DFT (PBEsol) run on K3NaN4Cl2 (Cm, #8) finished: density of states within about 0.4 eV of the Fermi energy = 0.469 states/eV per atom, GH = 10.51 GPa, polycrystalline Young's modulus (Hill) = 26.90 GPa, maximum zone-centre vibrational frequency of the computational cell = 1892 cm-1, energy of mixing ΔE_mix (reference states: K2N2Cl and Na2N2Cl, both in space group C2/m) = 10.99 meV per atom, VRH Poisson's ratio = 0.280
r2SCAN meta-GGA run on LaScAl4 (F-43m, #216), zirconium at the scandium position, 1 in 4 finished: density of states within about 0.4 eV of the Fermi energy = 0.538 states/eV per atom
r2SCAN meta-GGA run on Nb4AlC2P (P-6m2, #187) finished: density of states within about 0.4 eV of the Fermi energy = 0.368 states/eV per atom
HSE06 hybrid DFT run on SrCaN4 (C2, #5), lutetium at the strontium position, 1 in 4 finished: density of states within about 0.4 eV of the Fermi energy = 0.334 states/eV per atom
rVV10 run on WAs (Cmcm, #63) finished: density of states within about 0.4 eV of the Fermi energy = 0.565 states/eV per atom
HSE06 hybrid DFT run on Pd5Au2Ag (Pbam), neutral Ag-on-Au antisite, 32-atom cell finished: density of states within about 0.4 eV of the Fermi energy = 0.573 states/eV per atom
DFT-LDA run on Y4AgSeS2 (P2/m, #10), neutral antisite silver on the selenium sublattice, 32-atom cell finished: density of states within about 0.4 eV of the Fermi energy = 0.550 states/eV per atom
r2SCAN meta-GGA run on Hf3P (Cmcm, #63), neutral hafnium monovacancy (10-fold site), 24-atom cell finished: density of states within about 0.4 eV of the Fermi energy = 0.674 states/eV per atom
DFT (PBEsol) run on HfRuGe (Ima2) finished: density of states within about 0.4 eV of the Fermi energy = 0.378 states/eV per atom, relative total energy (P-62m phase taken as zero) = -14.32 meV per atom
rVV10 run on MnGeSe4 (C2/m, #12), spins alternating (010) planes finished: density of states within about 0.4 eV of the Fermi energy = 0.454 states/eV per atom, highest spin moment of any atom = 2.747 μ_B, E − EFM (FM-initialized reference) = 14.10 meV per Mn atom
r2SCAN meta-GGA run on CaAu6Ge2 (P4/mmm), Ga substituting for Au (12-fold site), 1 in 24 finished: density of states within about 0.4 eV of the Fermi energy = 0.296 states/eV per atom
HSE06 hybrid DFT run on HfZr4TiN6 (P3m1, #156) finished: density of states within about 0.4 eV of the Fermi energy = 0.281 states/eV per atom
DFT-LDA run on PdPtAuZn (I4/mmm, #139) finished: density of states within about 0.4 eV of the Fermi energy = 0.383 states/eV per atom
HSE06 hybrid DFT run on TaNi2Ge3 (P4/mmm, #123) finished: density of states within about 0.4 eV of the Fermi energy = 0.367 states/eV per atom
WC run on Li2RhGa (F-43m, #216) finished: density of states within about 0.4 eV of the Fermi energy = 0.308 states/eV per atom
DFT (PBEsol) run on CaPtAl4 (P2_1/m, #11), indium at the aluminum position (4-fold site), 1 in 16 finished: density of states within about 0.4 eV of the Fermi energy = 0.323 states/eV per atom